compound  space group  functional  result
trigonal NaScSnCl6  P-31c  r2SCAN+rVV10  main component V_zz of the EFG tensor at Na 0.177 ×10²¹ V/m²; electric field gradient asymmetry η at the sodium nucleus 0.00; magnitude of the Na quadrupole coupling constant 0.446 MHz; highest NQR transition frequency for Na 0.223 MHz; main component V_zz of the EFG tensor at Sc 0.016 ×10²¹ V/m²; electric field gradient asymmetry η at the scandium nucleus 0.00
monoclinic CdH2Cl2  C2/m  r2SCAN+rVV10  main component V_zz of the EFG tensor at Cl -2.84 ×10²¹ V/m²; electric field gradient asymmetry η at the chlorine nucleus 0.01; magnitude of the Cl quadrupole coupling constant 5.61 MHz; highest NQR transition frequency for Cl 2.81 MHz